DFT results

| crystal | space group | system | method | remark | result |
|---|---|---|---|---|---|
| Li2CeSmSe4 | P2/m | - | r2SCAN | 4f levels left out | density 5.18 g cm⁻³; M_tot (excl. Sm 4f) 0.00 μB per formula unit |
| BN (boron nitride) | - | interstitial H diffusion, zinc-blende, singly positive | r2SCAN | this method missed its lab check | barrier to long-range migration in 3D 0.39 eV |
| Hf2ZrFeIr2Al3 | Cm | - | r2SCAN | - | N(E_F) including spin-orbit coupling 0.51 per eV per atom; cohesive energy with SOC 5.85 eV atom⁻¹ |
| Ba2SrGa2As4 | C2/m | p-type transport | r²SCAN with spin–orbit coupling | The undoped crystal's own electrons and holes change the coefficient by 10 μV/K or more up to 10¹⁹ per cm³ at 300 K, up to 10²⁰ at 600 K and up to 10²⁰ at 900 K, and the second set's often at heavier doping and lower temperature too. Those values, of which some even have their sign reversed, hang on the gap, and on giving electrons and holes the same relaxation time. r2SCAN usually makes a gap too narrow. HSE06 gives these bands a gap of 0.44 eV | largest ratio of power factor to scattering time at 300 K 9.2 ×10¹⁰ W/(m K² s); largest ratio of power factor to scattering time at 600 K 24 ×10¹⁰ W/(m K² s); largest ratio of power factor to scattering time at 900 K 31 ×10¹⁰ W/(m K² s) |
| VP/GaN(0001) interface | - | - | r2SCAN | - | energy per unit interface area 1.55 J m⁻² |
| BaBiNbO6 | P-31c | electrons | r²SCAN with spin–orbit coupling | - | largest ratio of power factor to scattering time at 300 K 9.0 ×10¹⁰ W/(m K² s); largest ratio of power factor to scattering time at 600 K 18 ×10¹⁰ W/(m K² s); largest ratio of power factor to scattering time at 900 K 25 ×10¹⁰ W/(m K² s) |
| C3H11AlOSi | C2/c | - | r²SCAN+rVV10 | - | DOS effective mass m_d* of the conduction band 1.1 m_e; effective density of states in the conduction band at 300 K 2.7e+19 cm⁻³; energy separation to the next conduction band 0.47 eV; hole mass 5.4 m_e; DOS effective mass m*_DOS (holes) 9.2 m_e; N_V (300 K) 7e+20 cm⁻³ |
| TaClF8 | Pcca | - | r²SCAN+rVV10 | - | energy above the hull (EAH) 0.0 meV/atom; E_coh 4.07 eV atom⁻¹; density 4.25 g cm⁻³; heat of formation with spin-orbit effects included -2.393 eV atom⁻¹ |